First-principles data

Ba₂GaSe in P2₁/m | DFT-r2SCAN | volume of the conventional unit cell (Z = 2): 297.4 Å³
NaCuZnF6 in R-3 | DFT-r2SCAN | unit cell volume (hexagonal axes): 657.2 Å³ | number of formula units Z: 6
CSn7 in P-43m | PET-MAD-S 1.6 (machine-learned potential) | cell volume V (8 atoms): 235.9 Å³
BaIn₂Te₄ in Cccm | r2SCANh | unit cell volume: 1087 Å³ | number of atoms in the cell: 28